r2SCAN run on Co2Cr2TaV3 (I4mm) (remark: doubtful; another spin order may be lower) finished: net magnetic moment per formula unit = 2.25 μB
HSE06 run on CFe2NiZn (P4/mmm) (remark: another spin order may be lower) finished: net magnetic moment = 5.94 μB per formula unit
r2SCAN+rVV10 run on PtIn2Se4 (C2/m) finished: net magnetic moment = 0.00 μB per formula unit
LDA run on kagome FeSn (remark: not the ground state) finished: magnetic moment = 1.81 μB per formula unit
PBEsol run on B4Co3Fe2Ni3 (Amm2) (remark: another spin order may be lower) finished: net moment per formula unit = 6.78 μB
PBEsol run on Ba2F2OSe2V2 (I4/mmm) (remark: not the ground state; doubtful: it relaxed to a cell whose proportions differ from the given one's by over 8%) finished: total magnetic moment = 2.37 μB/formula unit
r2SCAN+rVV10 run on CrGe2Sc (Pbam) finished: magnetic moment per formula unit = 0.00 μB
r2SCAN run on AuN4Zr6 (I4/mmm) finished: net magnetic moment per formula unit = 0.00 μB